Computed values

1. glassy La–Hf–O (18.2 at.% La, 18.2 at.% Hf and 63.6 at.% O), point defect S_O: HSE06 (remark: this method missed its lab check; a learned potential made the glass; often inside a band) σ[ε_vert(+1→+2) − E_VBM] over sites 0.35 eV
2. amorphous TeO2, interstitial O: HSE06 (remark: this method missed its lab check; a learned potential made the glass) σ[ε_vert(+1→0) − E_VBM] over sites 0.54 eV, σ[ε_vert(0→-1) − E_VBM] over sites 0.02 eV, σ[ε_vert(-1→0) − E_VBM] over sites 0.27 eV, σ[ε_vert(-1→-2) − E_VBM] over sites 0.17 eV
3. amorphous Si2N2O, Mo on Si's site: HSE06 (remark: this method missed its lab check in oxides; a learned potential made the glass) σ[ε_vert(+2→+1) − E_VBM] over sites 0.48 eV, σ[ε_vert(+1→0) − E_VBM] over sites 0.58 eV, σ[ε_vert(0→+1) − E_VBM] over sites 0.54 eV, σ[ε_vert(0→-1) − E_VBM] over sites 0.41 eV, σ[ε_vert(-1→0) − E_VBM] over sites 0.48 eV
4. glassy In–Ga–Zn–O (14.3 at.% In, 14.3 at.% Ga, 14.3 at.% Zn and 57.1 at.% O), point defect Au_In: HSE06 (remark: this method missed its lab check; a learned potential made the glass) σ[ε_vert(+1→0) − E_VBM] over sites 0.41 eV, σ[ε_vert(-1→0) − E_VBM] over sites 0.36 eV, σ[ε_vert(-2→-1) − E_VBM] over sites 0.09 eV
5. glassy Zr–O (33.3 at.% Zr and 66.7 at.% O), point defect C_Zr: HSE06 (remark: this method missed its lab check; a learned potential made the glass; only 3 of 6 sites gave a value) σ[ε_vert(-1→0) − E_VBM] over sites 0.24 eV
6. glassy Si–O (33.3 at.% Si and 66.7 at.% O), point defect Gd_Si: HSE06 (remark: this method missed its lab check; a learned potential made the glass; HSE06 spreads holes too much in silica) σ[ε_vert(0→-1) − E_VBM] over sites 0.56 eV, σ[ε_vert(-1→0) − E_VBM] over sites 0.14 eV
7. amorphous SnO2, Al on Sn's site: HSE06 (remark: this method missed its lab check; a learned potential made the glass; often inside a band) σ[ε_vert(0→-1) − E_VBM] over sites 0.16 eV
8. amorphous HfAl2O5, interstitial C: HSE06 (remark: this method missed its lab check; a learned potential made the glass; only 2 of 6 sites gave a value) σ[ε_vert(0→-1) − E_VBM] over sites 0.38 eV